First-principles data

crystal & symmetry & method & bandwidth of the frontier d states [eV] & largest transfer integral within the frontier d-band manifold [eV] & electronic dimensionality from the connectivity of the dominant hopping integrals & on-site energy spread within the frontier d manifold [eV] \\
\hline
copper dinitrate & P2₁/c, no. 14 & DFT-PBEsol & 1.24 & 0.148 & 2 & 0.00 \\